Calculated properties

Crystal & Method & Remark & Result \\
\hline
Al(110)/1L α-In2Se3 (octahedral In down) junction & r2SCAN+rVV10 & the sheet didn't stay whole & unrelaxed work of separation 1.48 J/m²; spacing 2.14 Å; work function of the contact 4.14 eV \\
W(111)/1L GeS junction & r2SCAN+rVV10 & the sheet didn't stay whole & unrelaxed work of separation 4.560 J/m²; spacing 1.388 Å; work function of the contact 4.239 eV; change of vacuum level on adding the sheet 0.248 eV \\
monolayer MoSSe (Se side down) on VN(100) & r2SCAN+rVV10 & - & unrelaxed work of separation 0.583 J/m²; spacing 3.00 Å; work function of the contact 3.77 eV; change of vacuum level on adding the sheet 1.05 eV \\
Ti(0001)/1L WSSe (Se side down) junction & r2SCAN+rVV10 & - & unrelaxed work of separation 1.526 J/m²; spacing 2.383 Å; work function of the contact 4.651 eV; change of vacuum level on adding the sheet 0.213 eV \\
Ti2CCl2/1L MoS2 junction & r2SCAN+rVV10 & - & unrelaxed work of separation 0.300 J/m²; spacing 3.22 Å; work function of the contact 4.62 eV; change of vacuum level on adding the sheet 0.170 eV \\
WSi2(110)/1L MoSSe (S side down) junction & r2SCAN+rVV10 & - & unrelaxed work of separation 1.02 J/m²; spacing 2.62 Å; work function of the contact 4.30 eV; change of vacuum level on adding the sheet -0.195 eV \\
Td-WTe2/1L MoSe2 junction & r2SCAN+rVV10 & - & unrelaxed work of separation 0.274 J/m²; spacing 3.494 Å; work function of the contact 4.595 eV; change of vacuum level on adding the sheet 0.084 eV \\
NiSi2(111)/1L SnSe2 junction & r2SCAN+rVV10 & - & unrelaxed work of separation 0.903 J/m²; spacing 2.394 Å; work function of the contact 4.763 eV \\